DFT results

r2SCAN meta-GGA gives monoclinic lanthanum orthoantimonate (P2<sub>1</sub>/c) an absolute value of the nuclear quadrupole coupling constant of antimony of 95.6 MHz and a highest Sb NQR frequency of 28.6 MHz. r2SCAN meta-GGA gives monoclinic ordered Zn<sub>0.375</sub>Hg<sub>0.625</sub>Se<sub>0.5</sub>Te<sub>0.5</sub> (Cm) (Cm-type order, 58% pairs of dissimilar atoms) a lattice parameter a of 15.19 Å, a b-axis lattice constant of 8.708 Å, a c of 7.212 Å, a crystallographic density D<sub>x</sub> of 7.050 g/cm3, a ⟨d<sub>NN</sub>⟩ of 2.589 Å and a conventional-cell β of 90.13 degrees. r2SCAN with spin–orbit coupling gives tetragonal scandium cobalt carbide ScCoC<sub>2</sub> (P4/nmm) (remark: The undoped crystal's own electrons and holes change the coefficient by 10 μV/K or more up to 10²⁰ per cm³ at 300 K, up to 10²¹ at 600 K and up to 10²¹ at 900 K, and the second set's often at heavier doping and lower temperature too. Those values, of which some even have their sign reversed, hang on the overlap, and on giving electrons and holes the same relaxation time. r2SCAN can close a real gap) an intrinsic S at room temperature of -9 μV K⁻¹, an intrinsic S at 600 K of -13 μV K⁻¹ and an intrinsic S at 900 K of -14 μV K⁻¹. r2SCAN meta-GGA gives Zr2NbAl2 (P4/mbm) an elastic constant C<sub>11</sub> of 200 GPa, an elastic constant C<sub>12</sub> of 67.5 GPa, an elastic constant C<sub>13</sub> of 89.1 GPa, an elastic constant C<sub>33</sub> of 155 GPa, an elastic constant C<sub>44</sub> of 102 GPa and an elastic constant C<sub>66</sub> of 83.3 GPa. r2SCAN+rVV10 predicts that HfO<sub>2</sub> (11-1) (P2<sub>1</sub>/c) with a Nb<sub>2</sub>B<sub>3</sub> (010) (Cmcm) overlayer (remark: this method failed a lab check: work of separation) has a work per unit area to separate the interface into two free surfaces of 2.16 J m⁻². r2SCAN meta-GGA gives neutral S<sub>i</sub> in triclinic Sr<sub>2</sub>B<sub>2</sub>S<sub>5</sub> (P1) (cell size N<sub>atoms</sub> = 36) a largest displacement magnitude among host-lattice atoms of 0.705 Å. r2SCAN+U predicts that the (100) surface of CaNiVO(PO4)2 (Pnma) (ending in half a plane of O over P, Ca, O, O, half a plane of O and V) has a surface energy σ of 1.19 J m⁻². r2SCAN meta-GGA predicts that monoclinic intermetallic Ba<sub>2</sub>Ag<sub>3</sub>In (Cm) has an unscreened plasma energy of the conduction electrons of 2.39 eV, a lowest bare plasma energy over all polarisations of 1.90 eV, a position of the lowest plasmon resonance of 7.94 eV, a plasmonic figure of merit −ε′/ε″ at 633 nm of 0.46, a solar absorptivity of the opaque material of 40 % and a daylight transmission at 10 nm thickness of 35 %. BLYP predicts that the (001) tetragonal intermetallic VSn surface (I4/mmm) (22.3 Å thick layer) has a work function φ of 3.90 eV. r2SCAN+rVV10 gives the (0001) trigonal lead tin oxide PbSn<sub>3</sub>O<sub>8</sub> surface (P-3m1) a surface ionisation energy I at the semilocal level of 8.41 eV and a surface electron affinity (semilocal DFT) of 6.65 eV. HSE06 with spin-orbit coupling predicts that chalcostibite copper antimony disulphide (Pnma) has a theoretical energy band gap of 1.61 eV. In the lab, it shows a band gap of 1.5 eV (direct, p-type). r2SCAN meta-GGA predicts that orthorhombic CeAsO<sub>4</sub>F (Pnma) has a static k value of 16.7.